First-principles data

[PET-OMat-S (machine-learned potential)] Cu2C (Fm-3m) (remark: without LO-TO splitting): ω_max(Γ) = 334 cm-1
[HISS] ZrFe5 (F-43m), at 5 GPa (remark: without LO-TO splitting): ω_max(Γ) = 401 cm-1
[r²SCAN+rVV10] C6H6ClO2PSn (P-1) (remark: without LO-TO splitting): ω_max(Γ) = 3176 cm-1
[r²SCAN] K2InCl5·H2O (Pnma, #62) (remark: has imaginary modes; without LO-TO splitting): ω_max(Γ) = 3474 cm-1
[SevenNet-0 (machine-learned potential)] Y2CoMnCSi2 (Cm) (remark: without LO-TO splitting): ω_max(Γ) = 880 cm-1
[r²SCAN0] Sr3Nd4O9 (Cc, #9) (remark: without LO-TO splitting): ω_max(Γ) = 550 cm-1
[PBEsol] FrKCl2 (R-3m, #166) (remark: without LO-TO splitting): ω_max(Γ) = 142 cm-1
[r²SCAN+rVV10] ordered TeOI3.5Br0.5 (P1, #1) (remark: without LO-TO splitting): ω_max(Γ) = 834 cm-1